Computed values

With HSE, we obtain for Cd24Zn7TiO32 [Cm] a calculated band gap of 0.0 eV.
When VO2 (P21/c) is measured, the band gap is 0.6 eV. Calculations on rutile VO2 with GGA-PBEsol yield a calculated band gap of 0.0 eV.
Calculations on hexagonal SmNiZn [P-62m, No. 189] with r²SCAN (remark: 4f levels left out) yield a calculated band gap of 0.0 eV.
Calculations on orthorhombic SnP3 [Pmm2, No. 25] (keeping the SnAs3 lattice) with HSEsol yield a calculated band gap of 0.0 eV.
With r²SCAN, we obtain for LaCrAl5 [P4/mmm] a calculated band gap of 0.0 eV.
With HSE, we obtain for SrHg4F10 [I4/m] a calculated band gap of 3.5 eV.
Calculations on trigonal Zn5HgSe3Te3 [P3m1, No. 156] (under 1.5 GPa) with HSE12 yield a calculated band gap of 1.6 eV.
Calculations on a random mixed crystal of GexSi1−xO2 (x = 0.619) [P4_2/mnm, No. 136] with HSE yield a calculated band gap of 4.8 eV.
With HSE, we obtain for trigonal RbAgPtF6 [P312, No. 149] a calculated band gap of 4.3 eV.
Experimentally, unstrained AgGaS2 (I-42d) has a band gap of 2.56 eV. With evGW0@r2SCAN, we obtain for chalcopyrite AgGaS2 [I-42d, No. 122] ((100) plane strained biaxially by -0.8%) a calculated band gap of 2.4 eV.
With GGA-PBEsol, we obtain for cubic AgCdIrH6 [F-43m, No. 216] (keeping the NaCdIrH6 lattice) a calculated band gap of 2.2 eV.
With HSE, we obtain for monoclinic AgSnTe3 [C2/m, No. 12] a calculated band gap of 0.0 eV.